Compound & Space group & System & observed & Functional & Remark & Result \\
\hline
CClN & I4mm & P = 4 GPa & - & HSE06+D3 & - & calculated smallest direct gap 6.019 eV \\
Sc4RhIr & C2/c & - & - & DFT-r2SCAN & - & plasma frequency ωp 2.24 eV; Fermi-surface rms average of vF 2.14 ×10⁵ m/s; ρ·λ 23.0 ×10⁻¹⁶ Ω m²; min. plasma freq. 1.83 eV; largest principal plasma frequency 2.86 eV; resistivity–mean free path product along the best axis 15.3 ×10⁻¹⁶ Ω m² \\
B4Cr2VW3 & Amm2 & - & - & DFT-r2SCAN & - & formation energy from the elements -0.47 eV atom⁻¹ \\
TiW & P2_1/m & - & - & DFT-r2SCAN & - & average net Bader charge per Ti atom 1.02 e; average net Bader charge per W atom -1.02 e \\
type-II clathrate Ge & Fd-3m & Ge 3d core level, reference: germanium, in space group 227 & - & DFT-r2SCAN & - & binding energy with respect to the top of the valence band 28.34 eV; core-level shift (CLS) -1.02 eV; initial-state BE shift -1.07 eV; relaxation contribution to the binding energy shift 0.06 eV \\
InNiRhZn & Pmmm & - & - & DFT-r2SCAN & - & distance between the nearest nickel and indium atoms 2.64 Å; distance between the nearest rhodium and zinc atoms 2.64 Å \\
Ba4Cr2S9Ta & P321 & - & - & DFT-r2SCAN & - & 5p-projected electron count per Ba site in the occupied bands 6.0; barycentre of the filled part of the Ba 5p band referenced to the valence band edge Ev -13.78 eV; 3d-projected electron count per Cr site in the occupied bands 4.8; barycentre of the filled part of the Cr 3d band referenced to the valence band edge Ev -3.16 eV; 5d-projected electron count per Ta site in the occupied bands 3.7; 3p-projected electron count per S site in the occupied bands 5.0 \\
MoO7SeZn2 & P2_1 & - & - & DFT-PBE & - & formation energy from the elements -1.49 eV atom⁻¹ \\
GaLaSe2 & Cm & - & - & r2SCAN+rVV10 shifted to the HSE06 gap & - & calculated absorption threshold measured from the band-gap energy 0.60 eV; direct absorption edge (α = 10 μm⁻¹) 1.96 eV; 589 nm absorption coefficient due to k-conserving transitions 15 per μm; limiting efficiency of a 0.5-micrometre-thick solar cell based on the direct absorption spectrum 16.2 % \\
α-molybdenum diboride(0001) & P6/mmm & outermost layer half a layer of Mo, subsurface 2 B & - & DFT-r2SCAN & - & work function 3.68 eV \\
ilmenite-type zinc metatitanate & - & - & formation enthalpy = -309.1 kcal/mol (298 K) & the RPA on formation and cohesion (on r2SCAN's orbitals) & from hcp Ti & E_f (RPA) -2.62 eV atom⁻¹ \\
Ga2GeRh5 & Pbam & - & - & DFT-r2SCAN & - & mean atomic volume 13.8 Å3/atom \\
Cu2ZnSnTe3Se & Cm & (110) surface, ending in Cu over Te & - & r2SCAN+rVV10 & - & work function 5.09 eV \\
PbGeSi16C2 & Cm & - & - & SevenNet-0 (machine-learned potential) & - & Debye characteristic temperature from elastic data 362.5 K \\
Ga2Hf & I4_1/amd & - & - & DFT-r2SCAN & - & theoretical density 10.24 g/cc; cohesive energy per atom 4.51 eV atom⁻¹; DOS(EF) 0.293 per eV per atom \\
CoSn2 (101)/RbO (011) & - & - & - & r2SCAN+rVV10 & - & shortest interatomic distance across the interface 3.50 Å; dipole potential step across the interface 2.62 eV \\
B4Mo2Ti3W & Amm2 & - & - & DFT-r2SCAN & - & 2p-projected electron count per B site in the occupied bands 2.6; centroid of the occupied B 2p PDOS (EF = 0) -3.83 eV \\
AgBa4In & P4/mmm & - & - & PET-OMat-S (machine-learned potential) & - & wavenumber of the lowest-lying optical phonon at the Brillouin zone centre (negative if imaginary) 17.92 1/cm \\
ordered Sn0.5Ge1.5C & P3m1 & - & - & DFT-HSE06 & - & mean atomic volume 16.9 Å3/atom \\
Co2Cu5Ni & P2/m & - & - & DFT-PBEsol & - & formation energy from the elements 0.08 eV atom⁻¹ \\
BeCo3Ta2 & R-3m & with the lattice vectors of Ta2BeNb3 & - & DFT-PBEsol & - & wavenumber of the lowest-lying optical phonon at the Brillouin zone centre (negative if imaginary) 27.69 1/cm \\
Cl4CuPd & P-1 & - & - & r2SCAN+rVV10 & - & E_hull 15 meV atom⁻¹; cohesive energy per atom 3.05 eV atom⁻¹; theoretical density 3.91 g/cc \\
Rh6TaV & P4/mmm & - & - & r2SCAN+SOC & - & mean atomic volume 14.0 Å3/atom \\
H2TeZr & R3m & - & - & DFT-r2SCAN & - & energy separation between the two highest valence bands 0.79 eV \\
B3MnTa & Cmcm & - & - & DFT-r2SCAN & - & theoretical density 10.01 g/cc; energy relative to the most stable decomposition products 16 meV atom⁻¹; cohesive energy per atom 6.58 eV atom⁻¹; DOS(EF) 0.26 per eV per atom \\
zirconium orthosilicate (ZrSiO4) & I4_1/amd & - & density = 4.7 g/cm³ (zircon, mineral) & DFT-r2SCAN & - & theoretical density 4.63 g/cc; energy relative to the most stable decomposition products -41 meV atom⁻¹; cohesive energy per atom 7.02 eV atom⁻¹ \\
CuAu (101) in contact with ZnF2 (110) (rutile type) & - & - & - & r2SCAN+rVV10 with HSE06 band edges & - & n-type SBH 1.44 eV \\
ordered Mg0.5Zn4.5Ag & P6/mmm & - & - & DFT-r2SCAN & - & lightness (L*) 91; CIELAB red-green coordinate a* 0.00; CIELAB b* -3; C* (CIELAB color) 3 \\
Al2Ir2MnNi2Ti & P-4m2 & - & - & DFT-r2SCAN & - & DOS at EF with SOC 0.39 per eV per atom; atomization energy per atom with SOC 5.37 eV atom⁻¹ \\
C22H16N2O2 & P-1 & - & - & r2SCAN+rVV10 & - & n-type DOS effective mass 2.6 m₀; effective density of states for electrons at T = 300 K 1e+20 per cm³; energy difference between the first and second conduction bands 1.15 eV; effective mass of a hole (m*h) 12 m₀; effective hole mass for density of states calculations 8.3 m₀; valence band effective density of states Nv at 300 K 6e+20 per cm³ \\
Ba2O6RhSr & Fm-3m & - & - & DFT-r2SCAN & - & O NQCC (absolute value) 3.75 MHz; frequency of the uppermost O NQR line 1.12 MHz \\
AlCoH2O4 & Cm & - & - & rVV10 & doubtful & me* 0.74 m₀ \\